compound, space group, method, remark, result
Mn3Ru3BAs2, P-62m, r²SCAN, -, magnetic moment 0.00 μB per formula unit
KNa3Mn4F12, Pm, r²SCAN, -, magnetic moment 0.00 μB/formula unit
Ga2HfF6, R-3, r2SCAN+rVV10, -, magnetic moment per formula unit 0.00 μB
Fe2SnBr6Cl2, P-3, r2SCAN+U+rVV10, -, magnetic moment 0.00 μB/formula unit
manganese cadmium sulfide (MnCdS2), "P-4m2, #115", rMGGAC, not the ground state, total magnetization per formula unit 5.0 μB
L12 MnNi3, -, r²SCAN, -, magnetic moment per formula unit 5.47 μB
strontium scandium oxide (Sr2Sc2O5), "Immm, #71", r²SCAN, -, total magnetic moment 0.00 μB per formula unit
palladium gold oxide (PdAu2O4), "P4/m, #83", r²SCAN, -, magnetic moment 0.00 μB per formula unit
CaMnSn, P4/nmm, r2SCAN+rVV10, -, total magnetic moment 0.00 μB per formula unit
C15 ZrCr2, -, r2SCAN+D3, in its own antiferromagnetic order, net magnetic moment 0.00 μB/formula unit
Ag4NiMnAl2O8, "P2/m, #10", r2SCAN+U, the magnetic order is undecided, net moment 1.00 μB/formula unit
rubidium zinc telluride (Rb2ZnTe2), "Pmmn, #59", r2SCAN+rVV10, -, net moment per formula unit 0.00 μB
Sr3Mn10O17, R-3m, PBE+U, another spin order may be lower, total magnetic moment 42.0 μB per formula unit
Fe2Ge, Pbcm, r²SCAN, -, net magnetic moment 4.99 μB per formula unit
barium magnesium silicide (BaMgSi), "P4/nmm, #129", r2SCAN+rVV10, -, net moment 0.00 μB/formula unit
uranium tungsten carbide (UW4C4), "I4/m, #87", PBE, -, magnetic moment 1.11 μB per formula unit